Calculated properties

formula; space group; theory; result
Li2S2Se2SiZn; C2; vdW-DF3-opt2; "volume of the unit cell 328.9 Å³; number of atoms in the cell 16"
Cl6CoCrRb; Cm; r²SCAN+U; unit-cell volume (18 atoms) 441.4 Å³
AgCuV3; Cmcm; r²SCAN+SOC; cell volume V (20 atoms) 274.1 Å³
vanadium ditelluride; C2/m; DFT-r2SCAN; volume of the conventional unit cell (Z = 2) 166.4 Å³
Cs2F6GaRb; C2/m; DFT-PBEsol; "unit cell volume (Z = 2) 380.1 Å³; volume per atom 19.00 Å³"
antifluorite rubidium sulphide; -; DFT-PBEsol; "unit cell volume 451.8 Å³; number of atoms in the cell 12"
Al3Ir2Mn; P4/mmm; DFT-PBEsol; "volume of the unit cell 77.95 Å³; number of formula units Z 1"
Cr3O16P4; Cccm; r²SCAN+U+rVV10; "cell volume V 1245 Å³; number of atoms in the cell 92"